DFT results

compound, space group, functional, absorption of a small sphere in water (400 to 700 nm) [μm²/μm³], absorption of a small sphere in water (700 to 1350 nm) [μm²/μm³]
Au4In3Sn, Pmm2, r²SCAN, 8.6, 2.2
BaAu, Fm-3m, r²SCAN, 52, 6.2
WMo3Te2S6, P-6m2, r2SCAN+rVV10, 5.5, 1.2
Ba3Au2Zn4, C2/m, r²SCAN, 37, 6.1
SrPd9Pt3, C2/m, r²SCAN, 17, 3.7
Ti3SiC2 MAX phase, -, r²SCAN, 13, 4.5
Mg2NiZn2, Ibam, r²SCAN, 12, 2.6
Mg14SnSi, P-6m2, r²SCAN, 6.2, 1.7
Mg5PdAl, P4/mmm, r²SCAN, 10, 3.5
LaSbO, C2/m, r²SCAN, 14, 6.0
Li4Nd3Ge4, Immm, r²SCAN, 14, 5.9
Zr2NiSi2, C2/m, r²SCAN, 14, 5.0
Ba3CaSn3, Cmcm, r²SCAN, 17, 4.0
Y3Co2Pt, P4/mmm, r²SCAN, 16, 7.0
CrAs, P63/mmc, r²SCAN, 10, 6.4
Ca2Zn6Al, P-3m1, r²SCAN, 17, 2.3
YRhIrGe2, P4/nmm, r²SCAN, 19, 6.6
HfAs2, I4/mcm, r²SCAN, 7.5, 3.3
Ca3Mg4, I4/mmm, r²SCAN, 25, 4.2
SrRhSi2, Cmcm, r²SCAN, 24, 7.6
Y3CoGa3Sn2, P-62m, r²SCAN, 10, 3.9
HgCd4Po5, R3m, r2SCAN+rVV10, 12, 2.4
La3Pt2Ga3, P-62m, r²SCAN, 22, 4.2
VWCr, I4mm, r²SCAN, 9.5, 4.1
LiTi2O4, P2/m, r2SCAN+U, 1.8, 10
V6C2N, P-3m1, r²SCAN, 11, 4.0
La3Cd2As6, C2/m, r²SCAN, 11, 8.3
La3RhIrPtSn3, P-6, r²SCAN, 12, 4.1
Sr4Ni, Cmce, r2SCAN+rVV10, 51, 7.4
Pd2Cu2AgAu2, C2/m, r²SCAN, 22, 5.0
Mg6AlBi, Amm2, r²SCAN, 6.9, 2.0
YbNiGa, Pnma, r²SCAN, 20, 5.3